Calculated properties

formula  space group  theory  result
LaO(NO$_{3}$)  Pmmn  r²SCAN  electron mass (along a) 5.3 m_e; electron mass (along b) 5.6 m_e; electron mass (along c) 8.2 m_e
Na3CaIn3Cl8  R-3m  r²SCAN+rVV10  electron mass (in the ab plane) 0.57 m_e; electron mass (along c) 0.72 m_e
C$_{20}$S$_{2}$F$_{14}$  C2/m  r²SCAN+rVV10  electron mass (along a) 0.95 m_e; electron mass (along b) 2.7 m_e
Ba$_{2}$Zn$_{2}$ClF$_{7}$  P2$_{1}$/m  r²SCAN  electron mass (at 2° from c) 0.46 m_e; electron mass (along b) 0.55 m_e; electron mass (at 2° from the normal to the bc plane) 0.71 m_e
ordered Hg$_{0.25}$Cd$_{0.75}$Br$_{2}$  R$\bar{3}$m  r²SCAN+rVV10  electron mass (in the ab plane) 0.38 m_e; electron mass (along c) 0.43 m_e
Yb$_{2}$O$_{2}$(SO$_{4}$)  C2/c  r²SCAN  electron mass (along b) 8.9 m_e; electron mass (along c) 9.7 m_e
Li$_{2}$BiPuS$_{4}$  P2/m  r²SCAN  electron mass (at 5° from [101]) 9.2 m_e; electron mass (along b) 16 m_e; electron mass (at 8° from [10−1]) 46 m_e
FeSi$_{4}$P$_{4}$  P1  r²SCAN  electron mass (at 24° from c) 0.30 m_e; electron mass (at 47° from the normal to the bc plane) 0.72 m_e; electron mass (at 23° from the normal to the ac plane) 3.2 m_e
Rb$_{2}$KCaBr$_{5}$  Immm  r²SCAN+rVV10  electron mass (along a) 0.41 m_e; electron mass (along c) 0.43 m_e; electron mass (along b) 0.46 m_e
Na$_{2}$TlPuBr$_{8}$  P2/m  r²SCAN+rVV10  electron mass (along [101]) 0.49 m_e; electron mass (along b) 0.53 m_e; electron mass (along [10−1]) 1.9 m_e
BaCaCoN$_{2}$  C2/m  r²SCAN  electron mass (at 3° from a) 0.76 m_e; electron mass (along b) 1.5 m_e; electron mass (at 3° from the normal to the ab plane) 2.0 m_e
K$_{3}$CeU$_{2}$Se$_{6}$  C2/m  r²SCAN+rVV10  electron mass (along a) 0.40 m_e; electron mass (along b) 0.41 m_e; electron mass (normal to the ab plane) 0.76 m_e
M'-type LuTaO$_{4}$  -  r²SCAN  electron mass (at 27° from c) 1.4 m_e; electron mass (at 27° from the normal to the bc plane) 3.1 m_e; electron mass (along b) 3.4 m_e
KSbSe$_{2}$  P$\bar{1}$  r²SCAN+rVV10  electron mass (at 5° from a) 0.20 m_e; electron mass (at 10° from the normal to the ab plane) 2.8 m_e; electron mass (at 18° from b) 7.9 m_e
TlCdBr$_{2}$F  P2$_{1}$/m  r²SCAN+rVV10  electron mass (along b) 0.37 m_e; electron mass (along c) 0.41 m_e; electron mass (normal to the bc plane) 6.2 m_e
Mn(PF$_{6}$)$_{2}$  P$\bar{1}$  r²SCAN+U+rVV10  electron mass (along a) 8.0 m_e